When the Y-Ta-Ga compound YTaGa (space group P4/nmm, tetragonal) is calculated with r²SCAN, the unit cell volume (6 atoms) is 130.6 Å³.

We ran HSE06 on zinc-blende ZnS (space group F-43m) and found that its unit cell volume is 159.2 Å³, its number of atoms in the cell is 8 and its volume per atom is 19.90 Å³.